Simulation summary

Q: What does HSE06 with spin–orbit coupling give for electrons in the conduction band of Zn2(HPO3)2·5H2O (space group P-1, no. 2)?
A: The largest ratio of power factor to scattering time at 300 K is 4.1 ×10¹⁰ W/(m K² s), the largest ratio of power factor to scattering time at 600 K is 11 ×10¹⁰ W/(m K² s) and the largest ratio of power factor to scattering time at 900 K is 16 ×10¹⁰ W/(m K² s).

Q: What does HSE06 with spin–orbit coupling give for holes in AgZn3InS5 (space group P1)?
A: The largest ratio of power factor to scattering time at 300 K is 7.2 ×10¹⁰ W/(m K² s), the largest ratio of power factor to scattering time at 600 K is 19 ×10¹⁰ W/(m K² s) and the largest ratio of power factor to scattering time at 900 K is 27 ×10¹⁰ W/(m K² s).